Simulation summary

compound & symmetry & system & method & surface energy [J/m²] \\
\hline
Zr$_{6}$Pb$_{2}$O & P4/mnc, No. 128 & (100) surface, top layer Zr, then half a plane of Zr and Zr$_{2}$Pb$_{2}$O & DFT-r2SCAN & 1.41 \\
KZnAs & P6$_{3}$/mmc, No. 194 & (11$\bar{2}$0) surface, top layer KZnAs, then KZnAs & r2SCAN+rVV10 & 0.66 \\
TaNb$_{7}$Mn$_{16}$Sn$_{8}$ & Pmm2, No. 25 & (101) surface & DFT-r2SCAN & 1.08 \\
BaSbAs2 & C2/m & (001) surface & r2SCAN+rVV10 & 0.47 \\
BaIn2Sn2Sb2 & R-3m & (0001) surface & DFT-r2SCAN & 0.64 \\
Au$_{2}$Zn$_{3}$ & I4/mmm, No. 139 & (110) surface & DFT-r2SCAN & 0.65 \\
TlCuSc$_{2}$SeS$_{3}$ & P2/m, No. 10 & (001) surface & r2SCAN+rVV10 & 0.30 \\
Ca3MnN3 & Cmcm & (001) surface, ending in Ca3MnN3 over Ca3MnN3 & DFT-r2SCAN & 0.96 \\
YAuSi & P$\bar{6}$m2, No. 187 & (11$\bar{2}$0) surface, d$_{slab}$ = 6.4 Å & SevenNet-0 (machine-learned potential) & 1.12 \\
NbMoGeSi$_{3}$ & P4mm, No. 99 & (102) surface & DFT-r2SCAN & 1.99 \\
Ta$_{2}$PtS$_{6}$ & C2/m, No. 12 & (20$\bar{1}$) surface, top layer S, then 2 S & r2SCAN+rVV10 & 0.20 \\
KTlBr$_{4}$ & P2$_{1}$2$_{1}$2$_{1}$, No. 19 & (001) surface & r2SCAN+rVV10 & 0.20 \\
Re$_{2}$N & P6$_{3}$/mmc, No. 194 & (0001) surface & DFT-r2SCAN & 1.18 \\
MgCu$_{4}$In & F$\bar{4}$3m, No. 216 & (210) surface & DFT-r2SCAN & 1.43 \\
Sc$_{2}$Se & Pnma, No. 62 & (100) surface, d$_{slab}$ = 10.8 Å & DFT-PBEsol & 1.03 \\
RbOs$_{2}$O$_{6}$ beta-pyrochlore & - & (111) surface, top layer half a plane of Os, then Rb & DFT-r2SCAN & 0.83 \\